Simulation summary

Compound & Symmetry & Functional & Remark & Result \\
\hline
MnTi5(PO4)6 & P1 & r²SCAN+U & - & volume 12 Å^3/atom \\
cubic copper(I) iodide (100) on a cubic cadmium selenide (100) substrate, lattice match 3 & - & r²SCAN+rVV10 with HSE06 band edges & not checked against measurements & barrier height for holes going from CuI to CdSe 1.04 eV; barrier height for electrons going from CdSe to CuI 2.21 eV \\